AgPd₅Al₉ (No. 146) by HSE03+SOC → density of states within about 0.4 eV of the Fermi energy 0.193 states/eV per atom
LiIrPb₂O₆ (No. 146), point defect Mg_{Li}, substituted fraction x = 1/4 by HSE06 → density of states within about 0.4 eV of the Fermi energy 0.287 states/eV per atom
Ti₃Se₅ (No. 15), [010] axis strained by +3.6%, remaining dimensions unchanged by r²SCAN → density of states within about 0.4 eV of the Fermi energy 0.716 states/eV per atom, strain energy E_s 9.408 meV per atom, applied uniaxial stress (σ > 0 for tension) 4.175 GPa
AlB₇P₆As₂ (No. 156), point defect Bᵢ⁰, supercell size: 48 atoms by PBEsol → density of states within about 0.4 eV of the Fermi energy 0.122 states/eV per atom
TiSe2 (R-3m) by LDA → density of states within about 0.4 eV of the Fermi energy 0.384 states/eV per atom
Mg6PtGa2 (P-62m), Cu substituting for Pt, 25% Cu by LDA → density of states within about 0.4 eV of the Fermi energy 0.344 states/eV per atom
ordered Ta₀.₅Nb₀.₅W (No. 216), point defect Pb_{Nb}, substituted fraction x = 1/8 by r²SCAN (remark: doubtful) → density of states within about 0.4 eV of the Fermi energy 0.677 states/eV per atom
Nb4MoCN4 (P3m1) by TM → density of states within about 0.4 eV of the Fermi energy 0.183 states/eV per atom
Gd₂CuPtAl₈Ge₄ (No. 12) by PBEsol → density of states within about 0.4 eV of the Fermi energy 0.440 states/eV per atom, spin polarization near the Fermi level -50.80 %, ω_max(Γ) of the simulation cell 353.4 cm-1, largest single-site spin moment (m_max) 6.962 μ_B, mixing enthalpy with respect to R3̄m GdPtAl₄Ge₂ and R3̄m GdCuAl₄Ge₂ -2.958 meV per atom
Ag2ZnAsS4 (I-4) by LDA → density of states within about 0.4 eV of the Fermi energy 0.303 states/eV per atom
CoPt₆Pd₅ (No. 65) by PBEsol → density of states within about 0.4 eV of the Fermi energy 1.407 states/eV per atom, spin polarization near the Fermi level -19.74 %, largest single-site spin moment (m_max) 2.101 μ_B
TaSn₂ (No. 70) by PBEsol → density of states within about 0.4 eV of the Fermi energy 0.506 states/eV per atom, VRH shear modulus G 56.93 GPa, modulus of elasticity (Hill average) 146.6 GPa, Poisson's ratio (Voigt–Reuss–Hill average) 0.287, longitudinal sound speed in the polycrystalline material 4.244 km/s, transverse wave speed c_T in a polycrystalline solid 2.318 km/s
V5BGe3 (P63/mcm) by WC → density of states within about 0.4 eV of the Fermi energy 0.744 states/eV per atom
Sc₃Te₂S₂ (No. 2), point defect Se_{S}, substituted fraction x = 1/10 by r2SCAN+rVV10 → density of states within about 0.4 eV of the Fermi energy 0.329 states/eV per atom
Hf12Ta8Ga11Ge (Amm2) by r2SCAN+D3(BJ)-ATM+SOC → density of states within about 0.4 eV of the Fermi energy 0.459 states/eV per atom
WMoSi₄C₆ (No. 156), point defect Bi_{Si} (site 1 of 4), substituted fraction x = 1/16 by HSE06 → density of states within about 0.4 eV of the Fermi energy 0.247 states/eV per atom
CaNi₃CuB (No. 191), point defect Au_{Cu}, substituted fraction x = 1/6 by mBEEF → density of states within about 0.4 eV of the Fermi energy 0.360 states/eV per atom
NbPd₅Zn (No. 123), point defect Vac_{Pd}⁰ (11-fold site), supercell size: 28 atoms by HSE06 → density of states within about 0.4 eV of the Fermi energy 0.182 states/eV per atom
TaMo₃Se₆Te₂ (No. 8), point defect Vac_{Te}⁰ (next to 1 Mo and 2 Ta), supercell size: 24 atoms by mBEEF (remark: doubtful: the average over energy may be far from the value at the Fermi level itself, and can even change the other way) → density of states within about 0.4 eV of the Fermi energy 0.177 states/eV per atom
YCuMnTe₃ (No. 63) by rVV10 → density of states within about 0.4 eV of the Fermi energy 0.318 states/eV per atom, spin polarization near the Fermi level -6.37 %, largest single-site spin moment (m_max) 4.096 μ_B
Sm3SbO3 (C2/m) by PBEsol → density of states within about 0.4 eV of the Fermi energy 3.227 states/eV per atom, spin polarization near the Fermi level 94.59 %, largest single-site spin moment (m_max) 5.111 μ_B
1T-zirconium ditelluride (No. 164), point defect Ti_{Zr}, dopant: Ti, 25% by rev-vdW-DF2 → density of states within about 0.4 eV of the Fermi energy 0.397 states/eV per atom
BaCaIn2AsP (C2/m), on the lattice of BaCaAg2AsP by r²SCAN → density of states within about 0.4 eV of the Fermi energy 0.231 states/eV per atom
YSn (P21/m) by SG4 → density of states within about 0.4 eV of the Fermi energy 0.549 states/eV per atom
hexagonal zirconium monoxide, point defect Sb_{Zr} (6-fold site), dopant: Sb, 16.7% by r²SCAN → density of states within about 0.4 eV of the Fermi energy 0.275 states/eV per atom
Mn₂AgAl₃ (No. 123) by PBEsol → density of states within about 0.4 eV of the Fermi energy 0.498 states/eV per atom, spin polarization near the Fermi level -31.67 %, ω_max(Γ) of the simulation cell 366.9 cm-1, largest single-site spin moment (m_max) 2.123 μ_B
CaAg₅AlGa (No. 63) by LDA → density of states within about 0.4 eV of the Fermi energy 0.323 states/eV per atom
YRuGa (No. 187), point defect Ga_{Y}⁰, supercell size: 36 atoms by HSE03 → density of states within about 0.4 eV of the Fermi energy 0.506 states/eV per atom
Y2ScRh3 (P4/mmm) by BEEF-vdW → density of states within about 0.4 eV of the Fermi energy 0.509 states/eV per atom
La₄Pd₂Sn₅ (No. 12), point defect Ca_{La} (15-fold site), substituted fraction x = 1/12 by HSE06 → density of states within about 0.4 eV of the Fermi energy 0.390 states/eV per atom
La₂Rh₃Ni (No. 166), point defect Ag_{Rh}, substituted fraction x = 1/12 by r²SCAN → density of states within about 0.4 eV of the Fermi energy 0.613 states/eV per atom
Ru2CuAl6 (C2/c) by r2SCAN+SOC → density of states within about 0.4 eV of the Fermi energy 0.454 states/eV per atom, energy relative to the Immm ordering -0.075 meV per atom